TlCuUS3 (No. 63) was studied in r2SCAN, where its μ_0M_s equals 0.16 T.
Within r2SCAN with HSE06 band edges, the a-Al2O3/Ir3Hf interface (remark: a learned potential made the glass; doubtful) is found to have an EF − Ev at the interface of 3.76 eV.
Within r2SCAN with HSE06 band edges, nitrogen at the oxygen position in M-YTaO4 (8f site at (0.24, 0.47, 0.21), most favorable growth conditions for the defect) is found to have an E_f(q = +3, EF = E_VBM) of -2.12 eV, an E_f(q = +2, EF = E_VBM) of -1.15 eV, an E_f(q = 0, EF = E_VBM) of 2.37 eV and an E_f(q = -1, EF = E_VBM) of 4.26 eV.
the (130) Ti2O3 surface (No. 71) (on: cation) was studied in r2SCAN+U, where its adsorption energy of CO at a cation site equals -0.92 eV.
Mg3Zn2S3Se2 (No. 160) (under uniaxial strain of -2.25% in the [1-100] direction) was studied in M05-2X, where its theoretical band-gap energy equals 5.5 eV.
Within r2SCAN+rVV10, CsTlGa2I8 (No. 147) is found to have a zz component of the Ga electric-field-gradient tensor in its principal axis system of -0.65 ×10²¹ V/m², a Ga quadrupolar asymmetry parameter ηQ of 0.00, a magnitude of the Ga quadrupole coupling constant of 2.70 MHz and a highest Ga NQR frequency of 1.35 MHz.
Na4LiI5 (No. 166) was studied in PBEsol, where its harmonic mean of the directional hole effective masses equals 0.816 m₀.
Within MACE-MPA-0+D3(BJ) (machine-learned potential), Mg5S4Te (No. 160) is found to have a V/N of 24 Å³ per atom.
LaSn2 (Cmmm) was studied in r2SCAN, where its average Bader charge of La equals 1.35 e and its average Bader charge of Sn equals -0.68 e.
Within r2SCAN, YNi2Al3 (No. 191) is found to have a F_vib including zero-point energy at 50 K of 41 meV/atom, a F_vib including zero-point energy at 100 K of 39 meV/atom, a F_vib including zero-point energy at 200 K of 26 meV/atom, a F_vib including zero-point energy at 298 K of 4 meV/atom, a F_vib including zero-point energy at 600 K of -107 meV/atom and a F_vib including zero-point energy at 1000 K of -313 meV/atom.
EuHBr (P4/nmm) (at 300 K) was studied in r2SCAN, where its median group velocity of heat-carrying phonons along the direction of lowest thermal conductivity equals 0.90 km s⁻¹ and its median lifetime of the phonons responsible for heat conduction along the hardest heat-flow direction equals 7.5 ps.
Within PET-MAD-S 1.6 (machine-learned potential), Li2ScBiTe4 (No. 10) is found to have a softest optical mode frequency at q = 0 (negative if unstable) of 30.26 cm^-1.
Within r2SCAN, ZnCN2 (No. 122) is found to have a Fröhlich polaron constant α of conduction electrons of 2.11, an electron-polaron binding energy Eb of 117 meV, an electron polaron effective mass of 1.2 m₀ and an average energy of the polar longitudinal-optic modes of 54 meV.
LaRhGeN (No. 129) was studied in r2SCAN, where its ε′(633 nm) equals 6.7 and its optical dielectric constant (imaginary part, 633 nm) equals 5.1.
Within r2SCAN, PdIr2S4 (No. 62) is found to have an E_f of -0.4 eV/atom.
FeCo4Zn2 (No. 65) was studied in r2SCAN, where its zz component of the Fe electric-field-gradient tensor in its principal axis system equals 0.37 ×10²¹ V/m², its Fe quadrupolar asymmetry parameter ηQ equals 0.65, its zz component of the Zn electric-field-gradient tensor in its principal axis system equals 1.63 ×10²¹ V/m², its Zn quadrupolar asymmetry parameter ηQ equals 0.46, its magnitude of the Zn quadrupole coupling constant equals 4.81 MHz and its highest Zn NQR frequency equals 1.39 MHz.